First-principles data

We ran r2SCAN+rVV10 with HSE06 band edges on a N dopant on a Se site in SrCa₂Se₃ (space group P3̄m1) (Wyckoff 2d, x = 1/3, y = 2/3, z = 0.82) and found that its FWHM at room temperature of the luminescence from electron capture by a centre of charge 0 is 0.45 eV.
We ran r2SCAN with HSE06 band edges on a Li dopant on a Mg site in ordered Mg₀.₇₅Zn₀.₂₅O (space group P4̄3m) (remark: further charges may be stable) and found that its FWHM at room temperature of the luminescence from electron capture by a centre of charge 0 is 0.63 eV.
When Sb on Ga's site in GaAlSb2 (space group R3m) is calculated with r2SCAN+rVV10 with HSE06 band edges (remark: further charges may be stable), the FWHM at room temperature of the luminescence from electron capture by a centre of charge +2 is 0.19 eV.
We ran r2SCAN with HSE06 band edges on an O dopant on a P site in Be₂GeSiP₄ (space group I4̄) and found that its FWHM at room temperature of the luminescence from electron capture by a centre of charge +1 is 0.34 eV.